Computed values

Within r²SCAN, Ir2TiSn [Fm-3m] is found to have a unit cell volume of 257.8 Å³, a number of atoms in the cell of 16 and a volume per atom of 16.11 Å³.